Simulation summary

[DFT-r2SCAN] Ta5Ru6Sb (Immm): dNN(Ru–Sb) = 2.66 Å, dNN(Ta–Ru) = 2.66 Å